{"compound": "Au7CuPd", "space_group": "#163", "method": "DFT (PBEsol)", "remark": "doubtful", "ΔE relative to the P312 configuration [meV atom⁻¹]": 2.525}